Simulation summary

We ran hybrid DFT (HSE06) on a Sb_Ti center in a-O66.67Ti33.33 (remark: this method missed its lab check; a learned potential made the glass) and found that its standard deviation over sites of the vertical level above valence band (charge 0 to +1) is 0.21 eV, its standard deviation over sites of the vertical level above valence band (charge 0 to -1) is 0.15 eV and its standard deviation over sites of the vertical level above valence band (charge -1 to 0) is 0.21 eV.